Within r²SCAN+SOC, electrons in LiCuO in I4/mmm is found to have a Seebeck coefficient at 300 K (doping 1e+18 per cm³) of -489 μV/K, a Seebeck coefficient at 300 K (doping 1e+19 per cm³) of -293 μV/K, a Seebeck coefficient at 300 K (doping 1e+20 per cm³) of -120 μV/K and a Seebeck coefficient at 300 K (doping 1e+21 per cm³) of -39 μV/K.

Within HSE06+SOC, electrons as charge carriers in In₂Sn₂O₇ in Fd-3m, #227 is found to have a Seebeck coefficient at 300 K (doping 1e+18 per cm³) of -291 μV/K, a Seebeck coefficient at 300 K (doping 1e+19 per cm³) of -119 μV/K and a Seebeck coefficient at 300 K (doping 1e+20 per cm³) of -31 μV/K.

Within HSE06+SOC, electrons in WSiO5 in C2/c is found to have a Seebeck coefficient at 300 K (doping 1e+18 per cm³) of -633 μV/K, a Seebeck coefficient at 300 K (doping 1e+19 per cm³) of -435 μV/K, a Seebeck coefficient at 300 K (doping 1e+20 per cm³) of -243 μV/K and a Seebeck coefficient at 300 K (doping 1e+21 per cm³) of -82 μV/K.

Within r²SCAN+SOC, electrons in beta-K2CO3 in C2/c is found to have a Seebeck coefficient at 300 K (doping 1e+18 per cm³) of -427 μV/K, a Seebeck coefficient at 300 K (doping 1e+19 per cm³) of -234 μV/K and a Seebeck coefficient at 300 K (doping 1e+20 per cm³) of -80 μV/K.

Electrons in InSbS3 in Pnma was studied in HSE06+SOC, where its Seebeck coefficient at 300 K (doping 1e+18 per cm³) equals -467 μV/K, its Seebeck coefficient at 300 K (doping 1e+19 per cm³) equals -271 μV/K, its Seebeck coefficient at 300 K (doping 1e+20 per cm³) equals -98 μV/K and its Seebeck coefficient at 300 K (doping 1e+21 per cm³) equals -20 μV/K.

Within r²SCAN+SOC, valence-band holes in HoRh₃C in Pm-3m, #221 (remark: The undoped crystal's own electrons and holes change the coefficient by 10 μV/K or more up to 10²⁰ per cm³ at 300 K, up to 10²¹ at 600 K and up to 10²¹ at 900 K, and the second set's often at heavier doping and lower temperature too. Those values, of which some even have their sign reversed, hang on the overlap, and on giving electrons and holes the same relaxation time. r2SCAN can close a real gap. In the DFT code and without spin-orbit coupling, HSE06 gives these bands no gap) is found to have a Seebeck coefficient at 300 K (doping 1e+18 per cm³) of -10 μV/K, a Seebeck coefficient at 300 K (doping 1e+19 per cm³) of -10 μV/K, a Seebeck coefficient at 300 K (doping 1e+20 per cm³) of -9 μV/K and a Seebeck coefficient at 300 K (doping 1e+21 per cm³) of 24 μV/K.

Within HSE06+SOC, electrons as charge carriers in ZnBeTe₂ in Pmn2₁, #31 is found to have a Seebeck coefficient at 300 K (doping 1e+18 per cm³) of -535 μV/K, a Seebeck coefficient at 300 K (doping 1e+19 per cm³) of -344 μV/K, a Seebeck coefficient at 300 K (doping 1e+20 per cm³) of -184 μV/K and a Seebeck coefficient at 300 K (doping 1e+21 per cm³) of -58 μV/K.

Valence-band holes in SrNb₈O₁₄ in Pbam, #55 was studied in HSE06+SOC, where its Seebeck coefficient at 300 K (doping 1e+18 per cm³) equals 747 μV/K, its Seebeck coefficient at 300 K (doping 1e+19 per cm³) equals 549 μV/K, its Seebeck coefficient at 300 K (doping 1e+20 per cm³) equals 351 μV/K and its Seebeck coefficient at 300 K (doping 1e+21 per cm³) equals 156 μV/K.

Electrons as charge carriers in ZnIn₂SnP₄ in I-42m, #121 was studied in r²SCAN+SOC, where its Seebeck coefficient at 300 K (doping 1e+18 per cm³) equals -196 μV/K, its Seebeck coefficient at 300 K (doping 1e+19 per cm³) equals -66 μV/K and its Seebeck coefficient at 300 K (doping 1e+20 per cm³) equals -53 μV/K.

Within HSE06+SOC, valence-band holes in Tl₂SiSe₃ in P-1, #2 is found to have a Seebeck coefficient at 300 K (doping 1e+18 per cm³) of 537 μV/K, a Seebeck coefficient at 300 K (doping 1e+19 per cm³) of 341 μV/K, a Seebeck coefficient at 300 K (doping 1e+20 per cm³) of 160 μV/K and a Seebeck coefficient at 300 K (doping 1e+21 per cm³) of 50 μV/K.

Valence-band holes in CdIn₄P₄Se in R3m, #160 was studied in r²SCAN+SOC (remark: The undoped crystal's own electrons and holes change the coefficient by 10 μV/K or more up to 10¹⁸ per cm³ at 900 K, and the second set's often at heavier doping and lower temperature too. Those values hang on the gap, and on giving electrons and holes the same relaxation time. r2SCAN usually makes a gap too narrow. HSE06 gives these bands a gap of 1.24 eV), where its Seebeck coefficient at 300 K (doping 1e+18 per cm³) equals 459 μV/K, its Seebeck coefficient at 300 K (doping 1e+19 per cm³) equals 271 μV/K, its Seebeck coefficient at 300 K (doping 1e+20 per cm³) equals 125 μV/K and its Seebeck coefficient at 300 K (doping 1e+21 per cm³) equals 39 μV/K.

Within HSE06+SOC, valence-band holes in C₃H₃KO₃ (potassium pyruvate) in P2₁/c, #14 (remark: The holes are so heavy that they may hop rather than move in bands, which the calculation assumes) is found to have a Seebeck coefficient at 300 K (doping 1e+18 per cm³) of 767 μV/K, a Seebeck coefficient at 300 K (doping 1e+19 per cm³) of 568 μV/K, a Seebeck coefficient at 300 K (doping 1e+20 per cm³) of 370 μV/K and a Seebeck coefficient at 300 K (doping 1e+21 per cm³) of 170 μV/K.

Electrons as charge carriers in orthorhombic Sr₂ScGaO₅ was studied in HSE06+SOC, where its Seebeck coefficient at 300 K (doping 1e+18 per cm³) equals -394 μV/K, its Seebeck coefficient at 300 K (doping 1e+19 per cm³) equals -204 μV/K and its Seebeck coefficient at 300 K (doping 1e+20 per cm³) equals -64 μV/K.

Within HSE06+SOC, electrons as charge carriers in CaMoO₄ (calcium molybdate) in C2/m, #12 is found to have a Seebeck coefficient at 300 K (doping 1e+18 per cm³) of -597 μV/K, a Seebeck coefficient at 300 K (doping 1e+19 per cm³) of -399 μV/K, a Seebeck coefficient at 300 K (doping 1e+20 per cm³) of -208 μV/K and a Seebeck coefficient at 300 K (doping 1e+21 per cm³) of -55 μV/K.

Electrons as charge carriers in Y₂SiO₅ (YSO) in Pnma, #62 was studied in HSE06+SOC, where its Seebeck coefficient at 300 K (doping 1e+18 per cm³) equals -411 μV/K, its Seebeck coefficient at 300 K (doping 1e+19 per cm³) equals -220 μV/K, its Seebeck coefficient at 300 K (doping 1e+20 per cm³) equals -73 μV/K and its Seebeck coefficient at 300 K (doping 1e+21 per cm³) equals -68 μV/K.

Electrons as charge carriers in Ba₅SrS₆ in C2/m, #12 was studied in r²SCAN+SOC, where its Seebeck coefficient at 300 K (doping 1e+18 per cm³) equals -503 μV/K, its Seebeck coefficient at 300 K (doping 1e+19 per cm³) equals -307 μV/K, its Seebeck coefficient at 300 K (doping 1e+20 per cm³) equals -130 μV/K and its Seebeck coefficient at 300 K (doping 1e+21 per cm³) equals -30 μV/K.

Within r²SCAN+SOC, electrons as charge carriers in rock salt indium nitride in Fm-3m, #225 (remark: The undoped crystal's own electrons and holes change the coefficient by 10 μV/K or more up to 10¹⁸ per cm³ at 600 K and up to 10¹⁹ at 900 K, and the second set's often at heavier doping and lower temperature too. Those values hang on the gap, and on giving electrons and holes the same relaxation time. r2SCAN usually makes a gap too narrow. HSE06 gives these bands a gap of 0.96 eV) is found to have a Seebeck coefficient at 300 K (doping 1e+18 per cm³) of -194 μV/K and a Seebeck coefficient at 300 K (doping 1e+19 per cm³) of -62 μV/K.

Within HSE06+SOC, electrons in Ba2In2O5 in Ima2 is found to have a Seebeck coefficient at 300 K (doping 1e+18 per cm³) of -334 μV/K, a Seebeck coefficient at 300 K (doping 1e+19 per cm³) of -152 μV/K and a Seebeck coefficient at 300 K (doping 1e+20 per cm³) of -41 μV/K.

Electrons as charge carriers in Cd(BH₄)₂ (cadmium borohydride) in P4₂nm, #102 was studied in HSE06+SOC, where its Seebeck coefficient at 300 K (doping 1e+18 per cm³) equals -384 μV/K, its Seebeck coefficient at 300 K (doping 1e+19 per cm³) equals -195 μV/K and its Seebeck coefficient at 300 K (doping 1e+20 per cm³) equals -65 μV/K.

Within r²SCAN+SOC, valence-band holes in KB₃H₈ (potassium octahydrotriborate) in P2₁/m, #11 is found to have a Seebeck coefficient at 300 K (doping 1e+18 per cm³) of 628 μV/K, a Seebeck coefficient at 300 K (doping 1e+19 per cm³) of 431 μV/K, a Seebeck coefficient at 300 K (doping 1e+20 per cm³) of 245 μV/K and a Seebeck coefficient at 300 K (doping 1e+21 per cm³) of 123 μV/K.

Electrons as charge carriers in SrNbVO₆ in P3, #143 was studied in HSE06+SOC (remark: The electrons are so heavy that they may hop rather than move in bands, which the calculation assumes), where its Seebeck coefficient at 300 K (doping 1e+18 per cm³) equals -799 μV/K, its Seebeck coefficient at 300 K (doping 1e+19 per cm³) equals -601 μV/K, its Seebeck coefficient at 300 K (doping 1e+20 per cm³) equals -402 μV/K and its Seebeck coefficient at 300 K (doping 1e+21 per cm³) equals -204 μV/K.

Within r²SCAN+SOC, valence-band holes in RhAs₃ (rhodium triarsenide) in Im-3, #204 (remark: The undoped crystal's own electrons and holes change the coefficient by 10 μV/K or more up to 10¹⁸ per cm³ at 300 K, up to 10¹⁹ at 600 K and up to 10¹⁹ at 900 K, and the second set's often at heavier doping and lower temperature too. Those values hang on the gap, and on giving electrons and holes the same relaxation time. r2SCAN can close a real gap. HSE06 gives these bands a gap of 0.04 eV) is found to have a Seebeck coefficient at 300 K (doping 1e+18 per cm³) of 43 μV/K, a Seebeck coefficient at 300 K (doping 1e+19 per cm³) of 69 μV/K and a Seebeck coefficient at 300 K (doping 1e+20 per cm³) of 27 μV/K.

Holes in CaSb2Te4 in R-3m was studied in r²SCAN+SOC (remark: The undoped crystal's own electrons and holes change the coefficient by 10 μV/K or more up to 10¹⁸ per cm³ at 600 K and up to 10¹⁹ at 900 K, and the second set's often at heavier doping and lower temperature too. Those values, of which some even have their sign reversed, hang on the gap, and on giving electrons and holes the same relaxation time. r2SCAN usually makes a gap too narrow. HSE06 gives these bands a gap of 0.53 eV), where its Seebeck coefficient at 300 K (doping 1e+18 per cm³) equals 336 μV/K, its Seebeck coefficient at 300 K (doping 1e+19 per cm³) equals 176 μV/K and its Seebeck coefficient at 300 K (doping 1e+20 per cm³) equals 81 μV/K.

Valence-band holes in ordered AgTe₀.₅Se₀.₅ in Cm, #8 was studied in r²SCAN+SOC (remark: The undoped crystal's own electrons and holes change the coefficient by 10 μV/K or more up to 10²¹ per cm³ at 300 K, up to 10²¹ at 600 K and up to 10²¹ at 900 K, and the second set's often at heavier doping and lower temperature too. Those values, of which some even have their sign reversed, hang on the overlap, and on giving electrons and holes the same relaxation time. r2SCAN can close a real gap. HSE06 gives these bands no gap), where its Seebeck coefficient at 300 K (doping 1e+18 per cm³) equals -10 μV/K, its Seebeck coefficient at 300 K (doping 1e+19 per cm³) equals -10 μV/K, its Seebeck coefficient at 300 K (doping 1e+20 per cm³) equals -10 μV/K and its Seebeck coefficient at 300 K (doping 1e+21 per cm³) equals -8 μV/K.

Electrons as charge carriers in Zr₂Ru₃Sb₂ in R3m, #160 was studied in r²SCAN+SOC (remark: The undoped crystal's own electrons and holes change the coefficient by 10 μV/K or more up to 10¹⁹ per cm³ at 600 K and up to 10²⁰ at 900 K, and the second set's often at heavier doping and lower temperature too. Those values, of which some even have their sign reversed, hang on the gap, and on giving electrons and holes the same relaxation time. HSE06 gives these bands a gap of 1.15 eV), where its Seebeck coefficient at 300 K (doping 1e+18 per cm³) equals -794 μV/K, its Seebeck coefficient at 300 K (doping 1e+19 per cm³) equals -595 μV/K, its Seebeck coefficient at 300 K (doping 1e+20 per cm³) equals -398 μV/K and its Seebeck coefficient at 300 K (doping 1e+21 per cm³) equals -210 μV/K.

Valence-band holes in BiCuOTe (bismuth copper oxytelluride) in P4/nmm, #129 was studied in r²SCAN+SOC (remark: The undoped crystal's own electrons and holes change the coefficient by 10 μV/K or more up to 10²⁰ per cm³ at 300 K, up to 10²⁰ at 600 K and up to 10²¹ at 900 K, and the second set's often at heavier doping and lower temperature too. Those values, of which some even have their sign reversed, hang on the overlap, and on giving electrons and holes the same relaxation time. r2SCAN can close a real gap. HSE06 gives these bands a gap of 0.20 eV), where its Seebeck coefficient at 300 K (doping 1e+18 per cm³) equals 12 μV/K, its Seebeck coefficient at 300 K (doping 1e+19 per cm³) equals 25 μV/K, its Seebeck coefficient at 300 K (doping 1e+20 per cm³) equals 106 μV/K and its Seebeck coefficient at 300 K (doping 1e+21 per cm³) equals 59 μV/K.

Valence-band holes in Zn₂NF (zinc nitride fluoride) in Pna2₁, #33 was studied in r²SCAN+SOC, where its Seebeck coefficient at 300 K (doping 1e+18 per cm³) equals 726 μV/K, its Seebeck coefficient at 300 K (doping 1e+19 per cm³) equals 527 μV/K, its Seebeck coefficient at 300 K (doping 1e+20 per cm³) equals 329 μV/K and its Seebeck coefficient at 300 K (doping 1e+21 per cm³) equals 137 μV/K.

Within HSE06+SOC, valence-band holes in CsNa₂Cl₃·2H₂O in C2/c, #15 is found to have a Seebeck coefficient at 300 K (doping 1e+18 per cm³) of 742 μV/K, a Seebeck coefficient at 300 K (doping 1e+19 per cm³) of 543 μV/K, a Seebeck coefficient at 300 K (doping 1e+20 per cm³) of 344 μV/K and a Seebeck coefficient at 300 K (doping 1e+21 per cm³) of 135 μV/K.

Electrons as charge carriers in SnP₃ (tin triphosphide) in R-3m, #166 was studied in r²SCAN+SOC (remark: The undoped crystal's own electrons and holes change the coefficient by 10 μV/K or more up to 10²¹ per cm³ at 300 K, up to 10²¹ at 600 K and up to 10²¹ at 900 K, and the second set's often at heavier doping and lower temperature too. Those values, of which some even have their sign reversed, hang on the overlap, and on giving electrons and holes the same relaxation time. r2SCAN can close a real gap. HSE06 gives these bands no gap), where its Seebeck coefficient at 300 K (doping 1e+18 per cm³) equals 3 μV/K, its Seebeck coefficient at 300 K (doping 1e+19 per cm³) equals 3 μV/K, its Seebeck coefficient at 300 K (doping 1e+20 per cm³) equals 3 μV/K and its Seebeck coefficient at 300 K (doping 1e+21 per cm³) equals 4 μV/K.

Electrons in Hf2ZrNi4Sb4 in I-42m was studied in HSE06+SOC, where its Seebeck coefficient at 300 K (doping 1e+18 per cm³) equals -541 μV/K, its Seebeck coefficient at 300 K (doping 1e+19 per cm³) equals -345 μV/K, its Seebeck coefficient at 300 K (doping 1e+20 per cm³) equals -165 μV/K and its Seebeck coefficient at 300 K (doping 1e+21 per cm³) equals -48 μV/K.

Valence-band holes in Pt₃Bi₂S₂ in I2₁3, #199 was studied in r²SCAN+SOC (remark: The undoped crystal's own electrons and holes change the coefficient by 10 μV/K or more up to 10²¹ per cm³ at 300 K, up to 10²¹ at 600 K and up to 10²¹ at 900 K, and the second set's often at heavier doping and lower temperature too. Those values, of which some even have their sign reversed, hang on the overlap, and on giving electrons and holes the same relaxation time. r2SCAN can close a real gap), where its Seebeck coefficient at 300 K (doping 1e+18 per cm³) equals -11 μV/K, its Seebeck coefficient at 300 K (doping 1e+19 per cm³) equals -11 μV/K, its Seebeck coefficient at 300 K (doping 1e+20 per cm³) equals -11 μV/K and its Seebeck coefficient at 300 K (doping 1e+21 per cm³) equals -5 μV/K.

Within r²SCAN+SOC, electrons in Mg4Se3S in Pmn21 is found to have a Seebeck coefficient at 300 K (doping 1e+18 per cm³) of -307 μV/K, a Seebeck coefficient at 300 K (doping 1e+19 per cm³) of -131 μV/K and a Seebeck coefficient at 300 K (doping 1e+20 per cm³) of -34 μV/K.